DFT results

AlAuV2 (P4/mmm) by DFT (r2SCAN) -> modulus of the aluminum nuclear quadrupole coupling e²Qq/h 6.07 MHz, highest-frequency Al NQR line 1.82 MHz
NpAgRbTe3 (Cmcm) by r2SCAN+rVV10 shifted to the HSE06 gap -> computed E_onset − E_g 0.27 eV, threshold energy for direct absorption of 10 per micrometer 1.73 eV, direct contribution to the absorption coefficient at 589 nm 18 per μm, limiting efficiency of a 0.5-micrometre-thick solar cell based on the direct absorption spectrum 25.1 %
NpCoRbN3 (P-1) by DFT (r2SCAN) -> formation energy relative to the convex hull 42 meV/atom, crystal binding energy relative to isolated atoms 4.71 eV atom⁻¹, crystal density 6.58 g/cm³, heat of formation with spin-orbit effects included -0.698 eV atom⁻¹
SnTiO4 (I41md) by hybrid DFT (HSE06) -> computed smallest valence-to-conduction band separation at the same k-point 3.44 eV, bandgap calculated with spin–orbit coupling (SOC) 3.44 eV, computed spin-orbit-corrected direct band-gap energy 3.44 eV
Al11GaMg17 (11-1) surface (Cm), terminated by 2 Mg, with 2 Al, Mg, 2 Mg, Mg and GaAl2 beneath and, on the other side, terminated by 2 Mg, with 2 Al, Mg, 2 Mg, Mg and 3 Al beneath by DFT (r2SCAN) -> mean surface energy γ 0.71 J m⁻², mean direction-averaged surface stress (tensile positive) 1.4 N/m
Pm-3m Sr3BiN(110) on P63mc AlN(11-20) by r2SCAN+rVV10 -> work of separation 0.69 J m⁻², minimum interfacial distance 2.58 Å, potential step due to the interface dipole -0.96 eV
Ag2ZnGeS2Te2 (Fmm2) by HISS -> effective mass of electrons 0.15 m₀
BiZnTa (I4/mmm) by PET-OMat-S (machine-learned potential) -> lowest zone-center optical phonon frequency (negative if imaginary) 59.01 cm⁻¹
NdTmH2Br4 (P-6m2) by r2SCAN+rVV10 (remark: 4f levels left out) -> computed smallest valence-to-conduction band separation at the same k-point 3.86 eV
MgB2C2 (Pnnm) by AFQMC on cohesion (against r2SCAN) -> AFQMC correction to the cohesive energy -0.17 eV atom⁻¹
TaLaPbSrO6 (Cm), lattice parameters set to BaSrLaTaO6 values by hybrid DFT (HSE06) -> lowest zone-center optical phonon frequency (negative if imaginary) -37.08 cm⁻¹
Ni2RbSe3 (R-3m) by DFT (r2SCAN) -> ⟨V_Bader⟩(Rb) 28.9 Å3, ⟨V_Bader⟩(Ni) 13.3 Å3, ⟨V_Bader⟩(Se) 29.7 Å3
ordered Ti3Ge0.5Si0.5 (P-4) by DFT (r2SCAN) -> modulus of elasticity in shear 70 GPa, elastic modulus (E) 178 GPa
Cu3VSe4 (P-43m), N on Se's site by hybrid DFT (HSE06) -> (0/-1) charge transition level above the VBM 0.46 eV, (0/-1) charge transition level below the CBM 1.27 eV
Pt8CoV2 (C2/m) by DFT (r2SCAN) -> saturation magnetic polarisation J_s 0.029 T, spin polarization at the Fermi level -29 %
Sc4TlSe3 (R-3m) by DFT (r2SCAN) -> formation energy -1.44 eV atom⁻¹
Mn3FeCr8O16 (Cm) by hybrid DFT (HSE06) -> highest Mn on-site moment magnitude within atom-centered spheres 4.04 Bohr magnetons, highest Fe on-site moment magnitude within atom-centered spheres 3.34 Bohr magnetons, highest Cr on-site moment magnitude within atom-centered spheres 2.47 Bohr magnetons
TiO2 (101) [P42/mnm] with a K2Pt (111) [Fm-3m] overlayer by r2SCAN+rVV10 -> work of separation 0.472 J m⁻², minimum interfacial distance 2.71 Å, potential step due to the interface dipole -1.72 eV
Ba3BPS7 (Pnma), neutral P vacancy, P-rich by r2SCAN+rVV10 -> ΔE_f without atomic relaxation 7.57 eV, ΔM_tot 1 Bohr magnetons
HgPdLa (P-62m) by DFT (r2SCAN) -> formation energy -0.79 eV atom⁻¹
In4Rh5Mn (P4/mmm) by DFT (r2SCAN) -> magnetic moment 0.47 μB/atom
Fr3Pu2Cl8 (P-1) by r2SCAN+U -> formation energy relative to the convex hull 15 meV/atom, crystal density 4.57 g/cm³
monoclinic rubidium tantalate, vanadium dopant on a Ta site, Wyckoff position 4i (0.26, 0, 0.7) by hybrid DFT (HSE06) -> (+3/+2) charge transition level above the VBM 1.01 eV, (+3/+2) charge transition level below the CBM 4.12 eV, (+2/0) charge transition level above the VBM 1.04 eV, (+2/0) charge transition level below the CBM 4.09 eV, (0/-1) charge transition level above the VBM 2.60 eV, (0/-1) charge transition level below the CBM 2.53 eV
chromous fluoride (CrF2) (P21/c) by r2SCAN+U and HSE06 -> static dielectric constant κ 5.3
SnO2 (P42/mmc) by r2SCAN+rVV10 -> crystal density 2.95 g/cm³, signed distance to the hull of all other phases (positive above) 862 meV/atom, crystal binding energy relative to isolated atoms 4.15 eV atom⁻¹; vs experiment: SnO2 (P42/mnm): cohesive energy = 4.76 eV per atom (heats of formation); SnO2 (cassiterite, P42/mnm): density = 6.9 g/cm³ (specific gravity)
TlZnSm (P63/mmc) by DFT (r2SCAN) -> Sm 5d contribution to N(E_F) in states per eV per Sm atom 0.93, Zn 3d contribution to N(E_F) in states per eV per Zn atom 0.011, Tl 6s contribution to N(E_F) in states per eV per Tl atom 0.006, Tl 6p contribution to N(E_F) in states per eV per Tl atom 0.22
CaGe (Cmcm), +1.5% (001) biaxial strain by DFT-PBEsol -> lowest zone-center optical phonon frequency (negative if imaginary) 84.91 cm⁻¹
BSeF (Pm) by r2SCAN+rVV10 -> average QTAIM charge of B 1.41 e, average QTAIM charge of Se -0.54 e, average QTAIM charge of F -0.87 e
Cu6OF11 (P1) by DFT (r2SCAN) -> conduction-band density-of-states effective mass 8.8 m₀, N_c at 300 K 6.5e+20 per cm³, energy separation to the next conduction band of the same spin 0.16 eV, effective mass of a hole (m*_h) 18 m₀, valence band DOS mass 13 m₀, valence-band effective DOS at 300 K 1.2e+21 per cm³
PaS2I (Pmmn), for T = 600 K by r2SCAN+rVV10 -> median mean free path of heat-carrying phonons 11 nm, median group velocity of heat-carrying phonons 1.6 km s⁻¹, median relaxation time τ of the heat carriers 7.4 ps
Nb0.5W0.5B (Cmcm), random mixed crystal by DFT (r2SCAN) -> mixing energy -21.6 meV/atom, interaction parameter of mixing Ω_mix -0.173 eV per shared site, crystal density 11.44 g/cm³, relative volume deviation from Vegard's law -0.5 %
Pb3Pt5 (Cmmm) by hybrid DFT (HSE06) -> lowest zone-center optical phonon frequency (negative if imaginary) -39.07 cm⁻¹